{"formula": "cobalt borate phosphate (Co3(BO3)(PO4))", "sg": "Cm", "xc": "r2SCAN+U", "elastic constant (C11) [GPa]": 162, "elastic constant (C12) [GPa]": 68.2, "elastic constant (C13) [GPa]": 90.8, "elastic constant (C22) [GPa]": 190, "elastic constant (C23) [GPa]": 58.9, "elastic constant (C33) [GPa]": 187}
{"formula": "Ca4Mg", "sg": "C2/m", "xc": "r2SCAN", "elastic constant (C11) [GPa]": 33.4, "elastic constant (C12) [GPa]": 15.2, "elastic constant (C13) [GPa]": 11.0, "elastic constant (C22) [GPa]": 31.1, "elastic constant (C23) [GPa]": 15.7, "elastic constant (C33) [GPa]": 33.4}